Calculated properties

## Rb2CaCdSb2 in Ibam
r²SCAN+rVV10 results
nearest neighbours (Cd–Sb): 2.99 Å
nearest neighbours (Ca–Sb): 3.11 Å
nearest neighbours (Rb–Sb): 3.63 Å